First-principles data

* NiZrSnS₃ (P2₁/m): r²SCAN+rVV10 shifted to the HSE06 gap refractive index at 589 nm in a direction 14° from the a axis 3.67, b-axis refractive index at 589 nm 4.35, refractive index at 589 nm at 31° to the c axis 5.21
* Tl₂CuMnS₄ (Fddd): r²SCAN shifted to the HSE06 gap index of refraction for a-polarized light (589 nm) 2.52, b-axis refractive index at 589 nm 2.91, refractive index for 589 nm light polarised parallel to the c-axis 3.07